Formula & Symmetry & Functional & Inversion energy by r2SCAN (negative if inverted) [eV] \\
\hline
GeS & Cmcm & r2SCAN with spin-orbit coupling & 0.24 \\